Calculated properties

Calculations on Cu2GeSn3O6 (Cm, monoclinic) with AM05+U yield an average electron effective mass of 0.27 m₀.
Calculations on AlScBa (P4/nmm, tetragonal) with SevenNet-l3i5 (machine-learned potential) (remark: doubtful: it relaxed to a cell whose proportions differ from the given one's by over 8%) yield a G_Hill of 11.65 GPa, a Young's modulus E in the Hill approximation of 30.58 GPa, an elastic stiffness c11 of 48.47 GPa, an elastic stiffness c12 of 17.77 GPa, an elastic stiffness c13 of 22.42 GPa and an elastic stiffness c33 of 29.02 GPa.
Calculations on IrNiSr3O6 (R-3c, rhombohedral) with r²SCAN+U shifted to the HSE06 gap yield a real part of the refractive index at 589 nm with the electric field perpendicular to c of 1.53 and an index of refraction along c at a wavelength of 589 nm of 0.42.
Calculations on a cadmium telluride(4-3-11) slab (R-3, rhombohedral) with r²SCAN+rVV10 yield a surface energy σ of 0.29 J/m^2.
Calculations on Mg_Si-Mg_Si in 4H-silicon carbide with HSE06 (remark: Mg_Si–Mg_Si can rearrange into a lower defect) yield a donor level (+/0) above Ev of 0.26 eV, a donor level (+/0) below Ec of 2.88 eV, an acceptor level (0/−) above Ev of 0.65 eV, an acceptor level (0/−) below Ec of 2.49 eV, a double acceptor level (−/2−) above Ev of 1.06 eV and a double acceptor level (−/2−) below Ec of 2.08 eV.
Calculations on Y7Ni22 (Fm-3m) with r2SCAN yield a bulk modulus K of 129 GPa.
Calculations on SnGa3Ag4Ba2 (P-4m2, tetragonal) with r2SCAN yield a number of electrons in occupied 5p states per Ba atom of 6.0, an occupied Ba 5p band centre relative to EF of -13.67 eV, a number of electrons in occupied 4d states per Ag atom of 9.8, an occupied Ag 4d band centre relative to EF of -5.12 eV, a number of electrons in occupied 4s states per Ga atom of 1.5 and an occupied Ga 4s band centre relative to EF of -6.02 eV.
With r2SCAN, we obtain for PtNi2 (Cmcm, orthorhombic) an average QTAIM charge of Ni of 0.27 e and an average QTAIM charge of Pt of -0.54 e.
With HSE06+SOC, we obtain for Sn3SrTe4 (P4/mmm, tetragonal) a σa/τ (undoped, 300 K) of 0.0026 ×10¹⁸ per Ω m s, a σa/τ (undoped, 600 K) of 0.17 ×10¹⁸ per Ω m s, a σa/τ (undoped, 900 K) of 1.1 ×10¹⁸ per Ω m s, an undoped electrical conductivity over relaxation time along the c axis at 300 K of 0.0020 ×10¹⁸ per Ω m s, an undoped electrical conductivity over relaxation time along the c axis at 600 K of 0.096 ×10¹⁸ per Ω m s and an undoped electrical conductivity over relaxation time along the c axis at 900 K of 0.48 ×10¹⁸ per Ω m s.
Calculations on Mg3Rh3In (R-3m) with r2SCAN yield an average volume of magnesium atoms by Bader partitioning of 6.1 Å^3, an average volume of rhodium atoms by Bader partitioning of 27.3 Å^3 and an average volume of indium atoms by Bader partitioning of 19.8 Å^3.
Calculations on Ba2Cd2O2SeS (P3m1) with r²SCAN+rVV10 yield a formation energy from the elements of -1.90 eV atom⁻¹.
Calculations on the 237Np Mössbauer spectrum of SnNp2Cs2Se6 (C2/m, monoclinic) with r²SCAN+rVV10 yield a Np isomer shift relative to NpAl2 of 0.00 mm/s.
Calculations on Sc4CSeS2 (Cmmm, orthorhombic) with r2SCAN yield a cell parameter a of 7.399 Å, a cell length b of 10.31 Å, a c lattice constant of 3.580 Å, a mass density of 4.074 g/cm³ and a ⟨dNN⟩ of 2.453 Å.
With r2SCAN, we obtain for Al4BaO7 (Pmn21, orthorhombic) an electron DOS effective mass of 0.42 m₀, a CB effective density of states at 300 K of 6.8e+18 cm^-3, an energy of the next conduction band above the lowest one of 1.03 eV, an effective mass (holes) of 8.9 m₀, a hole DOS effective mass of 13 m₀ and an effective DOS Nv (T = 300 K) of 1.1e+21 cm^-3.
Calculations on Cu2LiRbCl4 (I222, orthorhombic) with AFQMC on cohesion (with the RPA's size correction) yield a cohesive energy from auxiliary-field quantum Monte Carlo of 3.32 eV atom⁻¹ and a correlation share of E_coh of 33 %.
With r2SCAN, we obtain for PdCu4Au3 (Pmma) a spectral reflectance R(λ) at 450 nm of 55 %, a spectral reflectance R(λ) at 550 nm of 63 %, a spectral reflectance R(λ) at 633 nm of 67 % and a spectral reflectance R(λ) at 650 nm of 68 %.
With r²SCAN+rVV10, we obtain for RbNa5Bi2 (P3m1) a net spin moment of 0.00 μB per atom.
With r2SCAN, we obtain for TiCr3Cu2S8 (R-3m, rhombohedral) (evaluated at temperature T = 300 K) a size of cubic forces relative to harmonic forces in per cent for classical thermal motion of 19, a percent 4-phonon contribution to τ⁻¹ of heat-carrying phonons of 10 and a Wigner coherence term as a percentage of total κL of 3.
With r2SCAN, we obtain for MgZr3Co8 (R3m) a shear elastic modulus of 39 GPa and an E-modulus of 109 GPa.
With r2SCAN, we obtain for AlRhU (P-62m, hexagonal) an absorption cross section per particle volume (C_abs/V) for a small sphere immersed in water, 400 to 700 nm of 13 μm²/μm³ and an absorption cross section per particle volume (C_abs/V) for a small sphere immersed in water, 700 to 1350 nm of 4.0 μm²/μm³.
Calculations on AmCdBa2O6 (Fm-3m, cubic) with r2SCAN yield a volume per atom of 15.8 Å³/atom.
With r²SCANh, we obtain for AgLa2N (Cmcm, orthorhombic) a volume per atom of 22.8 Å³/atom.
With r²SCAN+rVV10, we obtain for a-(Ga2O3)0.233(ZnO)0.45(In2O3)0.163(Al2O3)0.155 (remark: a learned potential made the glass) a ρ of 5.251 g/cm³, an E-modulus of 103.966 GPa, an average coordination number of the cations of 4.648, a mean bond length of 1.964 Å and a formation energy E_f of -2.086 eV atom⁻¹.
Calculations on stannite SnCdAg2Se4 with r²SCAN+rVV10 yield a theoretical minimum direct band gap with spin-orbit coupling of 0.08 eV.
Calculations on TiV2Pt9 (P4/mmm) with r2SCAN yield a net spin moment of 0.26 μB per atom.
Calculations on MoTe2F (R-3m) with PET-MAD-S 1.6 (machine-learned potential) (remark: doubtful: the cell's symmetry or starting geometry may have kept it from a lower structure) yield a formation energy from the elements of -0.45 eV atom⁻¹.
Calculations on Li_i in PrLiO2 (P21/c, monoclinic) with DD-RSH-CAM (remark: further charges may be stable; 4f levels left out) yield a donor level (+/0) above Ev of 5.39 eV and a donor level (+/0) below Ec of 0.85 eV.
Calculations on Al4Ge (R-3m, rhombohedral) with r2SCAN yield a r.m.s. velocity on the Fermi surface of 14.54 10⁵ m/s, an a-axis plasma energy ħω_p of 10.87 eV, a plasma frequency along the b axis of 10.87 eV and an intraband plasma frequency for c-axis polarisation of 10.78 eV.
Calculations on TaTl2RbF8 (P2/m, monoclinic) with r2SCAN yield an average electron effective mass of 1.20 m₀.
With r2SCAN, we obtain for Zr6MoZn (I4/mmm) an ε2^inter(3 eV) of 20 and an ε2^inter(5 eV) of 8.2.
Calculations on electrons in double perovskite Ba2ScTaO6 (Fm-3m) with r²SCAN+SOC yield a Seebeck coefficient at 900 K and a carrier concentration of 1e+18 cm⁻³ of -728 μV K⁻¹, a Seebeck coefficient at 900 K and a carrier concentration of 1e+19 cm⁻³ of -530 μV K⁻¹, a Seebeck coefficient at 900 K and a carrier concentration of 1e+20 cm⁻³ of -335 μV K⁻¹ and a Seebeck coefficient at 900 K and a carrier concentration of 1e+21 cm⁻³ of -160 μV K⁻¹.
Calculations on Au4Pd3 (C2/m, monoclinic) with r2SCAN yield a volume per atom of 16.4 Å³/atom.